Simulation summary

We ran r2SCAN on tetragonal NH6PO4 and found that its EFG tensor eigenvalue V_zz for O is 9.16 ×10²¹ V/m², its electric field gradient asymmetry η at the oxygen nucleus is 0.56, its magnitude of the O quadrupole coupling constant is 5.67 MHz and its max. NQR freq. (O) is 1.61 MHz.

We ran r2SCAN on Li14Mn2O9 (P-3) (+3% biaxial strain in the (0001) plane, other dimensions held) and found that its net magnetization is 0.4 μ_B/atom.